Simulation summary

- C₄La₃Ni (space group #12): r2SCAN unscreened plasma frequency 3.25 eV, root mean square (RMS) electron velocity on the Fermi surface 3.52 ×10⁵ m/s, ρ0λ product 18.1 ×10⁻¹⁶ Ω m², lowest plasma frequency ωp 2.72 eV, maximum plasma frequency 3.97 eV, electrical resistivity times electron mean free path (ρ·λ) for transport along the best axis 13.0 ×10⁻¹⁶ Ω m²
- MoNb₃O₈ (space group #8): r²SCAN+U net spin moment 0.00 μ_B/atom
- Pd₄Si₄Sr₃ (space group #71): r2SCAN L* value 80, CIE 1976 a* coordinate -3, CIELAB b* 10, C* (CIELAB color) 11
- Au₂S₂Sr (space group #141), manganese dopant on a strontium site (MnSr): HSE06 transition level ε(+/0) measured from the VBM 0.04 eV, donor ionization energy (+/0) 2.39 eV
- ordered In₀.₈₇₅Ga₀.₁₂₅P (space group #216), holes in the valence band: HSE06 with spin–orbit coupling maximum power factor divided by relaxation time at 300 K 13 ×10¹⁰ W/(m K² s), maximum power factor divided by relaxation time at 600 K 41 ×10¹⁰ W/(m K² s), maximum power factor divided by relaxation time at 900 K 69 ×10¹⁰ W/(m K² s)
- a-Zr₂₉.₉Ta₃O₆₇.₂: r²SCAN+rVV10 (remark: a learned potential made the glass) specific heat capacity in the harmonic approximation at 500 K 0.514 J/g·K, specific heat capacity in the harmonic approximation at 600 K 0.531 J/g·K
- AgOTeY (space group #129): HSE06 with spin–orbit coupling 900 K intrinsic carrier concentration 6.2e+14 cm⁻³
- CGe₃PbSi₃ (space group #160): HSE06 V/N 20.5 A^3/atom
- weberite-type Ho₃O₇Ta: r2SCAN V/N 13.1 A^3/atom
- cubic SrRuO3 (space group Pm-3m): r2SCAN real part of the dielectric function at 633 nm 2.3, imaginary part of the dielectric function at 633 nm 0.76
- Al₄CdSSb₄ (space group #160), neutral aluminum vacancy (VAl), site 3a at 0 0 0.79, Al-rich: r²SCAN+rVV10 defect formation energy without geometry optimisation 3.55 eV
- Ce₃K₃S₈Zr (space group #166): r²SCAN+rVV10 minimum zirconium–sulfur bond distance d_min 2.61 Å, minimum cerium–sulfur bond distance d_min 2.83 Å, minimum potassium–sulfur bond distance d_min 3.18 Å
- Cr₂W₅ (space group #12), +1.2% biaxial strain in the (010) plane: PBEsol V/N 14.7 A^3/atom
- CsPbSe₄V (space group #2): HSE06 calculated minimum direct energy gap 2.14 eV, calculated Eg^SOC 2.02 eV
- CoTiZr (space group #74): r2SCAN average Bader charge of Zr 1.06 e, average Bader charge of Ti 0.67 e, average Bader charge of Co -1.74 e
- Cd₂MgTe₃ (space group #9), (010) face, 6.9 Å film: HSE06 surface electron affinity (EA) 3.28 eV